Simulation summary

DFT-PBE gives CoNiSi4 in I41/amd a cell volume V (Z = 4) of 311.4 Å³ and a volume per atom of 12.98 Å³.

PET-MAD-S 1.6 (machine-learned potential) predicts that Ni3Si in Pm-3m has a cell volume V (4 atoms) of 41.61 Å³.

SCAN gives ScH2F in P4/mmm a cell volume V (4 atoms) of 60.08 Å³.

r2SCAN+rVV10 predicts that HgPb4Se5 in I4/mmm has a cell volume V of 559.4 Å³, a number of atoms in the cell of 20 and a volume per atom of 27.97 Å³.